Calculated properties

[DFT (r2SCAN)] orthorhombic titanium niobium tantalum silicide (TiNb₂TaSi₄) (space group Pmm2) (remark: doubtful: it relaxed to a cell whose proportions differ from the given one's by over 8%): unit cell volume (Z = 1) = 123.8 Å³, volume per atom = 15.47 Å³
[r2SCAN+rVV10] monoclinic lanthanum aluminum iodide (La₃Al₂I₂) (space group C2/m): unit cell volume = 909.2 Å³, number of atoms in the cell = 28
[DFT (PBEsol)] K2AgF4 (space group Cmmm) (remark: doubtful: it relaxed to a cell whose proportions differ from the given one's by over 8%): unit cell volume = 251.3 Å³, number of formula units Z = 2, volume per atom = 17.95 Å³
[DFT (PBEsol)] Hf2MoGe2 (space group P4/mbm): unit cell volume (10 atoms) = 171.1 Å³, volume per atom = 17.11 Å³
[DFT (r2SCAN)] monoclinic potassium sodium neptunium oxide (K₂Na₃NpO₆) (space group C2/m): unit cell volume (24 atoms) = 373.2 Å³, volume per atom = 15.55 Å³
[rigid-ion Morse (force field)] MgO (space group F-43m): unit cell volume = 97.00 Å³, number of formula units Z = 4
[DFT (PBEsol)] triclinic SrAs₂Se₃S (space group P1): unit cell volume = 190.9 Å³, number of formula units Z = 1
[MACE-MPA-0 (machine-learned potential)] Fe2TiO4 (space group Fd-3m): unit cell volume (Z = 8) = 658.6 Å³, volume per atom = 11.76 Å³
[DFT (PBEsol)] tetragonal lanthanum gallium aluminum sulfide (La₂GaAlS₆) (space group P4/mmm): unit cell volume = 201.2 Å³, number of atoms in the cell = 10, volume per atom = 20.12 Å³
[r2SCAN+U] monoclinic strontium iron chromium oxide (Sr₂Fe₄Cr₂O₁₁) (space group C2): unit cell volume = 1013 Å³, number of atoms in the cell = 76, volume per atom = 13.33 Å³
[DFT (PBEsol)] orthorhombic tantalum niobium tungsten silicide (TaNb₂W₂Si₁₀) (space group Fmmm): unit cell volume (Z = 4) = 838.4 Å³
[rigid-ion Morse (force field)] ilmenite SnZnO₃: unit cell volume (hexagonal axes) = 336.6 Å³, number of atoms in the cell = 30
[DFT (PBEsol)] α-Ge₃N₄: unit cell volume (Z = 4) = 349.1 Å³
[mBEEF] cubic W-Ag-Ni compound WAgNi₄ (space group F4̄3m): unit cell volume = 285.4 Å³, number of atoms in the cell = 24
[DFT (r2SCAN)] hexagonal Fe-Ni compound FeNi₃ (space group P6₃/mmc): unit cell volume = 173.4 Å³, number of formula units Z = 4
[DFT (PBEsol)] Mg2CdHg4Te7 (space group R3m): unit cell volume (hexagonal axes) = 1437 Å³, number of atoms in the cell = 42, volume per atom = 34.21 Å³
[DFT (r2SCAN)] triclinic Mo₄CuLa₂KO₁₆ (space group P1): unit cell volume (24 atoms) = 343.9 Å³
[DFT (r2SCAN)] tetragonal barium manganese mercury germanide (Ba₆MnHg₂Ge) (space group P4/nmm): unit cell volume = 867.2 Å³, number of formula units Z = 2
[BLYP] orthorhombic GeTiO₄ (space group Cmmm): unit cell volume = 128.0 Å³, number of formula units Z = 2
[rev-vdW-DF2] orthorhombic tungsten molybdenum telluride (WMoTe₄) (space group Pmmn): unit cell volume (12 atoms) = 307.8 Å³
[DFT (PBEsol)] tetragonal W-Mo compound W₂Mo (space group I4/mmm): unit cell volume = 93.35 Å³, number of atoms in the cell = 6
[DFT (r2SCAN)] orthorhombic Ba-Pt-Zn compound Ba₃Pt₃Zn₂ (space group Cmcm): unit cell volume (Z = 4) = 870.4 Å³
[DFT (LDA)] trigonal SiSn (space group P3m1): unit cell volume (6 atoms) = 157.4 Å³
[hybrid DFT (HSE06)] orthorhombic Hf-Zr-Co-Bi compound Hf₄Zr₂CoBi₂ (space group Amm2): unit cell volume (18 atoms) = 385.6 Å³
[DFT (PBE)] PbRuS4 (space group Cmmm): unit cell volume (Z = 2) = 272.3 Å³
[DFT (PBE)] orthorhombic SnGeO₂Se₂ (space group Cmmm): unit cell volume = 214.4 Å³, number of atoms in the cell = 12
[DFT (r2SCAN)] monoclinic TiGeSi₂O₈ (space group C2): unit cell volume (Z = 2) = 379.5 Å³
[PET-OMat-S (machine-learned potential)] Na2In3SnPb2 (space group Pmmm): unit cell volume (Z = 1) = 221.9 Å³
[DFT (r2SCAN)] orthorhombic Ba-Sr-Mg-Ag compound BaSrMg₂Ag₂ (space group Cmcm): unit cell volume = 719.3 Å³, number of formula units Z = 4
[r2SCAN+rVV10] orthorhombic titanium telluride (TiTe₂) (space group Cmce): unit cell volume = 340.5 Å³, number of atoms in the cell = 12
[DFT (PBEsol)] rhombohedral LiF₂H (space group R3̄m): unit cell volume (hexagonal axes) = 100.9 Å³, number of formula units Z = 3
[hybrid DFT (HSE06)] rhombohedral NbAg₃Se₃Te (space group R3m): unit cell volume (hexagonal axes) = 756.8 Å³, number of formula units Z = 3